{"formula": "Si2H", "sg": "R-3m", "xc": "HSE06+D3", "theoretical minimum direct energy gap [eV]": 2.66, "density [g cm⁻³]": 1.91, "E_hull (compound itself excluded from the hull) [meV per atom]": 60}